Computed values

Sc12Cu6Sn (Im-3) by r2SCAN meta-GGA -> unit-cell volume 767.2 Å³, number of atoms in the cell 38, volume per atom 20.19 Å³
TiNbO4 (Pmn21) by DFT (PBEsol) -> unit-cell volume 132.1 Å³, number of formula units Z 2
Ca1 Cr1 O1 Te1 (Pmn2_1) by r2SCAN meta-GGA (remark: doubtful) -> unit-cell volume (Z = 4) 341.6 Å³
NbMo4 intermetallic (R-3m) by DFT (PBE) -> unit-cell volume (hexagonal axes, 15 atoms) 252.5 Å³